First-principles data

DFT (r2SCAN) predicts that Mg₃Co₃In₄ (Im3̄m) has a volume of 19 Å³/atom.
r2SCAN on a learned potential's paths gives Coᵢ diffusion in MnCo₇ (Fm3̄m) (path: the easiest) a migration barrier of 0.24 eV.
DFT (r2SCAN) gives Fr₂RbIrF₆ (Fm3̄m) an energy above hull of 0.0 meV/atom, a density of 6.78 g/cm³ and a formation energy with spin-orbit coupling of -2.511 eV/atom.
PBEsol+SOC gives L10 IrMn (P4/mmm) (uniaxial strain ε = +0.75% along [001]) a magnetic moment of 0.0 μB/atom.
Experiment gives Cu2GeSe3 (Imm2) a thermal conductivity of 2.4 W/(m K) (polycrystal, 298 K). DFT (r2SCAN) gives orthorhombic copper germanium selenide a lowest optical phonon at the zone centre (negative if imaginary) of 53.03 cm⁻¹, a mean lattice thermal conductivity at 300 K of 5.547 W/(m K) and a mean lattice thermal conductivity at 300 K with a single isotope of each element of 5.603 W/(m K).
DFT (r2SCAN) gives Ta4Pd3Au (Pm) (+0.5% biaxial strain in the (100) plane) a lattice constant a of 5.309 Å, a lattice constant b of 4.624 Å, a lattice constant c of 5.499 Å, a density of 15.26 g/cm³, a mean distance to the nearest neighbour of 2.673 Å and a shortest distance from Au to its first shell of neighbours of 2.707 Å.
DFT (r2SCAN) predicts that VBe₄ (001) (I4/mmm) has a surface energy of 2.0 J/m2.
r2SCAN with HSE06 band edges predicts that a Cl dopant on an O site (ClO) in ZnPt₃O₆ (Cmmm) (4j, frac. coords. 0 0.15 0.5, atomic μ fixed by the host's decomposition phases) (remark: further charges may be stable) has a formation energy with Fermi level at valence band top (charge +1) of 2.34 eV and a formation energy with Fermi level at valence band top (charge 0) of 3.48 eV.
DFT (r2SCAN) gives Sn 3d core electrons in Ni₄SnAs₃ (Imm2) (reference: white tin, in space group 141) a binding energy from the Fermi level of 485.05 eV, a binding energy shift of 0.15 eV, an initial state part of the shift of 0.01 eV and a screening part of the shift of 0.14 eV.
DFT (r2SCAN) predicts that Cu3Sn (Pm-3m) has an electrons per atom (filled shells, Cu 3d) of 9.8, a band centre from the Fermi level (filled shells, Cu 3d) of -3.41 eV, an electrons per atom (filled shells, Sn 5s) of 1.5, a band centre from the Fermi level (filled shells, Sn 5s) of -8.18 eV, an electrons per atom (filled shells, Sn 5p) of 3.3 and a band centre from the Fermi level (filled shells, Sn 5p) of -4.15 eV.
r2SCAN+rVV10 gives KTl₂IrBr₈ (P2/m) a volume of 31 Å³/atom.
r2SCAN with HSE06 band edges predicts that Hf on Si's site in Na2HfSi2O7 (P-1) (site 2i at 0.19 0.56 0.66) has a zero phonon line (electron capture at charge +1) of 5.25 eV, a relaxation energy (electron capture at charge +1) of 1.59 eV, a mean phonon energy (electron capture at charge +1) of 59 meV, a lower bound on the Huang Rhys factor (electron capture at charge +1) of 27.2, a classical barrier to nonradiative capture (electron capture at charge +1) of 2.10 eV and an emission peak if radiative (electron capture at charge +1) of 3.66 eV.
rev-vdW-DF2 gives SbAs (antimony arsenide) (R3m) a magnetic moment of 0.0 μB/atom.
DFT (r2SCAN) gives SrAl₂SiO₆ (C2/c) a quadrupole coupling size (Al) of 11.4 MHz, a highest NQR line (Al) of 3.12 MHz, a field gradient Vzz (Si) of 0.97 ×10²¹ V/m² and a field gradient's asymmetry (Si) of 0.83.
DFT (r2SCAN) predicts that Sc2Hf2O7 (C2/m) has a hole Frohlich coupling of 4.70, a hole polaron binding of 333 meV and a mean longitudinal polar phonon of 66 meV.
SevenNet-l3i5 (machine-learned potential) predicts that CuCdScS₃ (Cm) has a volume of 23 Å³/atom.
DFT (r2SCAN) predicts that ZrPd₇Ga₂ (I4/mmm) has a quadrupole coupling size (Ga) of 4.05 MHz and a highest NQR line (Ga) of 2.02 MHz.
r2SCAN with HSE06 band edges predicts that a Li dopant on a Sr site (LiSr) in SrHfO₃ (strontium hafnate) (Pnma) (at the defect's most favorable μ limit) has a formation energy with Fermi level at valence band top (charge +1) of 1.87 eV, a formation energy with Fermi level at valence band top (charge 0) of 2.26 eV and a formation energy with Fermi level at valence band top (charge -1) of 3.16 eV.
r2SCAN+rVV10 predicts that Rb2NbTe2S (P-1) has a volume of 39 Å³/atom.
r2SCAN+rVV10 predicts that Pm-3m CuAu3(100) on R-3m CuAlO2(01-12) has a shortest distance across of 2.17 Å and an interface dipole of 0.840 eV.
revM06 gives Sc2SnTe (I-42d) a theoretical band gap of 2.1 eV.
DFT (r2SCAN) gives Sr₈Co₃N₈ (C2/m) a volume of 19 Å³/atom.
DFT (r2SCAN) gives Mg₁₄ZnAl (P4/mmm) a field gradient Vzz (Zn) of 0.82 ×10²¹ V/m², a field gradient's asymmetry (Zn) of 0.00, a quadrupole coupling size (Zn) of 2.42 MHz, a highest NQR line (Zn) of 0.725 MHz, a field gradient Vzz (Al) of 0.37 ×10²¹ V/m² and a field gradient's asymmetry (Al) of 0.00.
DFT (r2SCAN) predicts that Cu2MnSe4 (Imma) has a field gradient Vzz (Mn) of 0.94 ×10²¹ V/m², a field gradient's asymmetry (Mn) of 0.09, a quadrupole coupling size (Mn) of 7.50 MHz and a highest NQR line (Mn) of 2.25 MHz.